First-principles data

half-Heusler TiRhSb in F-43m, no. 216 was studied in PBEsol, where its K0 equals 158 GPa.
Within PBEsol, zincblende gallium mononitride is found to have a K0 of 188 GPa. In the lab, GaN (wurtzite, P63mc) shows a bulk modulus of 210 GPa (300 K, adiabatic, from the measured elastic constants).
cubic YSn3 was studied in PBEsol, where its K0 equals 65 GPa.
B2 ScCu in Pm-3m was studied in PBEsol, where its K0 equals 98 GPa.
LaScIr4 in F-43m, no. 216 was studied in r²SCAN, where its K0 equals 205 GPa.
Within r²SCAN, GdH3 in Fm-3m is found to have a K0 of 96 GPa. Experimentally, it has a bulk modulus of 78 GPa (fcc metal sublattice, high-pressure phase, extrapolated to zero pressure, pressure derivative fixed at 4, equation of state fit).
NdTi3Sb4 in Fmmm was studied in PBE, where its K0 equals 78 GPa.
Sn2SiO4 in Fd-3m, no. 227 was studied in PET-OMat-S (machine-learned potential), where its K0 equals 121 GPa.
Within r²SCAN, LiNi2Si2 in I4/mmm, no. 139 is found to have a K0 of 119 GPa.
B2AlN3 in P3m1, no. 156 was studied in PBEsol, where its K0 equals 288 GPa.
Ag17Te2 in P-1, no. 2 was studied in r²SCAN+rVV10, where its K0 equals 83 GPa.
ordered LiI0.875Cl0.125 in Fm-3m, no. 225 was studied in PBEsol, where its K0 equals 24 GPa.
Si3C in P-4m2, no. 115 was studied in PBEsol, where its K0 equals 128 GPa.
Within MACE-MPA-0 (machine-learned potential), ordered Ba0.5Ca0.5TaO3 in Fm-3m, no. 225 is found to have a K0 of 177 GPa.
Within PET-OMAD-S (machine-learned potential), cubic Laves phase LaPt2 is found to have a K0 of 145 GPa.
CsCl2F in P4/mmm was studied in r²SCAN+rVV10, where its K0 equals 22 GPa.
TiCuCoAl in P4mm, no. 99 was studied in PBEsol, where its K0 equals 161 GPa.
scheelite-type NaO4I was studied in PBEsol, where its K0 equals 31 GPa.
B2NAs in P3m1 was studied in PBEsol, where its K0 equals 193 GPa.
Within PET-OMAD-S (machine-learned potential), PbGeSeTe in R3m is found to have a K0 of 41 GPa.
Within PBEsol, rock-salt BaSe in Fm-3m (+0.5% biaxial strain in the (001) plane) is found to have a K0 of 39 GPa. Experiment gives unstrained BaSe (Fm-3m) a bulk modulus of 41.5 GPa.
L21 Au2ZrIn was studied in PBE, where its K0 equals 125 GPa.
Within vdW-DF-C09, AlPSe4 in I-4, no. 82 is found to have a K0 of 30 GPa.
ThTaN3 in Pnma, no. 62 was studied in r²SCAN+rVV10, where its K0 equals 262 GPa.